* MgYbNa₂S₃ (Pnma): r²SCAN density 3.77 g/cm³, energy above competing phases 47 meV/atom, cohesive energy 3.80 eV/atom
* NiMgCaGe₂ (I4̄m2): r²SCAN field gradient Vzz (Ca) 0.49 ×10²¹ V/m², field gradient's asymmetry (Ca) 0.00, quadrupole coupling size (Ca) 0.479 MHz, highest NQR line (Ca) 0.103 MHz, field gradient Vzz (Mg) -0.20 ×10²¹ V/m², field gradient's asymmetry (Mg) 0.00
* Sc₃NaBr₈ (Cmc2₁): r2SCAN+rVV10 field gradient Vzz (Na) 0.30 ×10²¹ V/m², field gradient's asymmetry (Na) 0.79, quadrupole coupling size (Na) 0.743 MHz, highest NQR line (Na) 0.408 MHz
* 3R-InSe, point defect F_Se, site 3a at 0 0 0.28: DD-RSH-CAM transition level above valence band (+1/0) 1.05 eV, transition level below conduction band (+1/0) 0.39 eV, transition level above valence band (0/-1) 1.10 eV, transition level below conduction band (0/-1) 0.34 eV